Computed values

DFT (PBEsol) run on ZnK2Se2 [Ibam] finished: mean atomic volume = 28.7 Å³/atom
HSE06 hybrid DFT run on a-Si0.4N0.4O0.2, Si-site Y (Y_{Si}), mean over sites (remark: this method failed its lab check in oxides; a learned potential made the glass) finished: (0/-1) CTL above the VBM = 0.91 eV, (0/-1) CTL below the CBM = 3.78 eV
PET-OMat-S (machine-learned potential) run on AlGa2PAs2 [P3m1] (remark: without LO-TO splitting) finished: highest optical phonon frequency at Γ = 397 cm-1
r2SCAN meta-GGA run on Nb14SnSb [Cmmm] finished: mean atomic volume = 18.4 Å³/atom
r2SCAN meta-GGA run on Ta2Mg3O8 [C2/c] finished: cohesive energy E_c including the spin-orbit interaction = 6.35 eV per atom
r2SCAN meta-GGA run on Be2ZnS3 [Fdd2] finished: mean Bader atomic volume of zinc = 12.5 Å³, mean Bader atomic volume of beryllium = 2.0 Å³, mean Bader atomic volume of sulfur = 26.5 Å³
HSE06 hybrid DFT run on C4H12Cl4N2Pt [Cmce] finished: computed smallest direct gap = 3.69 eV, computed SOC-corrected band gap = 3.48 eV, computed smallest direct gap including spin–orbit coupling (SOC) = 3.48 eV
r²SCAN with HSE06 band edges run on ScGa2 on AlGaSb2(110) (remark: this method failed its lab check) finished: electron injection barrier = 0.33 eV, hole injection barrier = 0.52 eV
DFT (PBEsol) run on CaSrNI [P-3m1] finished: zero-frequency electronic refractive index (directional average) = 2.413, optical anisotropy Δn (n_e − n_o) = 0.011
r2SCAN meta-GGA run on Al4PdIrSc2 [Amm2] finished: N(E_F) with SOC = 0.52 per eV per atom
r2SCAN meta-GGA run on SnAu4P10 [R3m] finished: computed SOC-corrected band gap = 0.00 eV
r²SCAN shifted to the HSE06 gap run on Na2SiO3 [Cmc21] finished: optical absorption edge at 1 μm⁻¹ (direct transitions only) = 6.53 eV, computed absorption onset relative to the band gap = 0.78 eV, optical absorption edge at 10 μm⁻¹ (direct transitions only) = 7.37 eV, α_dir(589 nm) = 0.00 per μm, ideal solar conversion efficiency of a 0.5 micron thick PV cell without phonon-assisted absorption = 0.0 %
r2SCAN meta-GGA run on BiGd3O7 [P-1], at 300 K finished: phonon frequency below which 50% of the heat is carried = 43 cm-1, phonon frequency below which 90% of the heat is carried = 143 cm-1
r²SCAN+rVV10 run on In2MnGeO6 [R3], Mn-site Cu (Cu_{Mn}), 1 in 4 (remark: doubtful: the moment doesn't fit the electron count, so bands are partly filled on this k-mesh) finished: M_tot per cell = 15.22 μ_B, largest local spin magnetic moment μ_spin = 4.189 μ_B
r2SCAN meta-GGA run on Al8Cr4Tb [I4/mmm] finished: Drude plasma energy ħΩ_p = 2.16 eV, v_F,rms = 3.30 ×10⁵ m/s, resistivity–mean free path product (ρλ) = 36.4 ×10⁻¹⁶ Ω m², lowest Drude plasma frequency = 1.61 eV, highest plasma frequency ω_p in any direction = 2.38 eV, resistivity × MFP along the best axis = 30.4 ×10⁻¹⁶ Ω m²
r²SCANh run on Mo4Sr7O19 [C2/m] (remark: without LO-TO splitting) finished: highest optical phonon frequency at Γ = 867 cm-1
r2SCAN meta-GGA run on MgSrGe2 [Pnma] finished: abs. cross section per particle volume (small sphere in water, 400–700 nm) = 11 μm²/μm³, abs. cross section per particle volume (small sphere in water, 700–1350 nm) = 5.8 μm²/μm³
r²SCAN+U+rVV10 run on Mn2AgKBr6 [C2/c] finished: energy above the convex hull = 95 meV/atom, mass per unit volume = 3.86 g/cm³
r2SCAN meta-GGA run on Lu2NaSe3 [P63/mmc] finished: mass per unit volume = 7.08 g/cm³, energy relative to competing phases = 28 meV/atom, atomization energy per atom = 4.75 eV per atom, total DOS at the Fermi energy = 0.21 per eV per atom
r2SCAN meta-GGA run on Hf6AlSn2 [P-62m] finished: elastic tensor component C11 = 218 GPa, elastic tensor component C12 = 78.2 GPa, elastic tensor component C13 = 89.2 GPa, elastic tensor component C33 = 148 GPa, elastic tensor component C44 = 80.8 GPa
r2SCAN meta-GGA run on SrScIn [P63/mmc] finished: mean Bader atomic volume of strontium = 21.2 Å³, mean Bader atomic volume of scandium = 18.4 Å³, mean Bader atomic volume of indium = 50.5 Å³
DFT-LDA run on ordered MoSi0.5Ge1.5 [Amm2] finished: average DOS within approximately ±0.2 eV of the Fermi level = 0.189 states/eV per atom
r²SCAN+rVV10 shifted to the HSE06 gap run on GdGePO [R-3m] finished: refractive index at 589 nm (E ⊥ c) = 3.88, real part of the refractive index for E ∥ c at 589 nm = 3.31
r²SCAN+rVV10 run on gold difluoride [Cmce], at 300 K finished: lattice thermal conductivity along the a axis = 5.5 W/m·K, lattice thermal conductivity κ_l in the b direction = 1.1 W/m·K, κ_L along c = 3.8 W/m·K
r²SCAN+rVV10 run on manganese ditelluride [P63/mmc] (remark: not the ground state) finished: lowest ω_opt(Γ) (< 0 if imaginary) = 22.13 cm-1
r²SCAN+rVV10 run on C8H4Br3N [P21/c] finished: shortest H–N bond length = 1.01 Å, shortest C–H bond length = 1.08 Å, closest C–C contact distance = 1.37 Å, shortest C–N bond length = 1.37 Å, shortest C–Br bond length = 1.87 Å
r2SCAN meta-GGA run on GaNi5La12 [Immm] finished: Fermi-level density of states = 0.87 per eV per atom
r²SCAN+rVV10 run on AlH5C6OCl2 [P-1] finished: energy spacing of the two uppermost valence bands = 0.45 eV
r2SCAN meta-GGA run on Rh3YSi2 [Imma] finished: computed energy gap = 0.00 eV
r2SCAN meta-GGA run on ThCr2Si2-type Ni2PrAs2 finished: (ρλ)_max (worst transport axis) = 16.8 ×10⁻¹⁶ Ω m²
r²SCAN+rVV10 run on Pb0.486Sr0.514Te [Fm-3m], random alloy finished: ΔH_f = -1.27 eV per atom
r2SCAN meta-GGA run on Mg5La [P6/mmm] (remark: metallic, and in good metals electrons carry most of the heat) finished: Pugh's ratio B/G = 1.45, longitudinal elastic wave velocity (v_l) = 5.21 km/s, shear-wave speed c_s = 3.12 km/s, mean sound velocity v_m = 3.46 km/s, θ_D = 346 K, minimum lattice thermal conductivity = 0.72 W/m·K